Computed values

MgZn2Al3Sb3Te3 (Cm, no. 8)
functional: DFT-PBEsol
unit-cell volume (Z = 2): 708.2 Å³

gallium sesquitelluride (R-3m, no. 166)
functional: PET-OMAD-S (machine-learned potential)
cell volume V (hexagonal axes, 15 atoms): 385.7 Å³

SnPbSTe (Pmn21, no. 31)
functional: DFT (LDA)
volume of the conventional unit cell: 219.6 Å³
number of atoms in the cell: 8
volume per atom: 27.45 Å³

ZnIn2SnO6 (R3, no. 146)
functional: DFT (r2SCAN)
cell volume (hexagonal axes): 360.6 Å³
number of atoms in the cell: 30

Bi3O2SCl3 (Pm)
functional: r2SCAN+rVV10
unit cell volume: 192.4 Å³
number of atoms in the cell: 9
volume per atom: 21.38 Å³

2H-AuAlO2 (P63/mmc)
functional: DFT-PBE
unit-cell volume (8 atoms): 91.76 Å³

zinc-blende GaAs (F-43m)
functional: DFT-PBEsol
unit-cell volume (8 atoms): 181.4 Å³

Ti3V3C4Si2 (P3m1, no. 156)
functional: DFT-PBEsol
unit cell volume (Z = 1): 131.6 Å³
volume per atom: 10.96 Å³

Ho6Tl2C (Fm-3m, no. 225)
functional: DFT (r2SCAN)
cell volume: 908.3 Å³
number of formula units Z: 4

KAuTe (P63/mmc, no. 194)
functional: hybrid DFT (HSE06)
cell volume V: 191.6 Å³
number of formula units Z: 2
volume per atom: 31.93 Å³

KYS2 (R-3m, no. 166)
functional: DFT-PBE
cell volume (hexagonal axes, 12 atoms): 314.1 Å³

Sc2S2Se (I-4m2)
functional: WC
unit cell volume: 236.9 Å³
number of atoms in the cell: 10

Ba4Mn2Fe2O9 (C2, no. 5)
functional: DFT (r2SCAN)
unit cell volume (Z = 2): 521.2 Å³

LuSBr (Pmmn, no. 59)
functional: r2SCAN+rVV10
cell volume (6 atoms): 165.1 Å³

C9H21AuBr5P (Cc, no. 9)
functional: r2SCAN+rVV10
unit cell volume: 1739 Å³
number of formula units Z: 4

OsI2F6 (P-1)
functional: r2SCAN+rVV10
conventional cell volume (18 atoms): 341.8 Å³
volume per atom: 18.99 Å³

MnFeCo4Ga2 (R3m, no. 160)
functional: MACE-MPA-0 (machine-learned potential)
cell volume (hexagonal axes): 570.0 Å³
number of atoms in the cell: 48

SrCu9Al4 (I4/mcm)
functional: DFT (r2SCAN)
unit-cell volume (56 atoms): 807.0 Å³

BaCu2S2 (I4/mmm)
functional: DFT (r2SCAN)
unit-cell volume (Z = 2): 191.0 Å³

U2TaC3 (P-3m1)
functional: DFT (r2SCAN)
cell volume: 81.24 Å³
number of atoms in the cell: 6

Ni7SnAs2 (I4/mmm)
functional: DFT (r2SCAN)
volume of the unit cell (20 atoms): 259.0 Å³

dysprosium oxide fluoride (R-3m, no. 166)
functional: DFT (r2SCAN)
volume of the unit cell (hexagonal axes): 238.7 Å³
number of formula units Z: 6

YBi(PO4)2 (I-4m2, no. 119)
functional: DFT (r2SCAN)
unit cell volume (Z = 2): 300.7 Å³

FeNi4 (I4/m, no. 87)
functional: MACE-MPA-0 (machine-learned potential)
unit cell volume (10 atoms): 111.2 Å³

BaAg2S2 (Pnma, no. 62)
functional: HSE06+D3
volume of the unit cell (20 atoms): 444.6 Å³
volume per atom: 22.23 Å³

Ni2CoSn (Fm-3m, no. 225)
functional: optB88-vdW
unit cell volume: 213.7 Å³
number of atoms in the cell: 16

Cs2CuVS4 (Fddd, no. 70)
functional: DFT-PBE
conventional cell volume: 1956 Å³
number of formula units Z: 8

Ni7GeC32O32 (R3)
functional: r2SCAN+rVV10
volume of the conventional unit cell (hexagonal axes, 216 atoms): 3538 Å³

Cs2CuBi (Cmcm, no. 63)
functional: DFT-PBE
conventional cell volume: 706.4 Å³
number of atoms in the cell: 16

CuAl5 (P-3m1, no. 164)
functional: OFR2
volume of the unit cell (6 atoms): 90.14 Å³

Ta3W2Mo3 (Pmmm, no. 47)
functional: DFT (r2SCAN)
unit cell volume (Z = 1): 131.6 Å³
volume per atom: 16.45 Å³

LuS2 (P21/c, no. 14)
functional: PET-OMat-S (machine-learned potential)
cell volume: 228.2 Å³
number of formula units Z: 4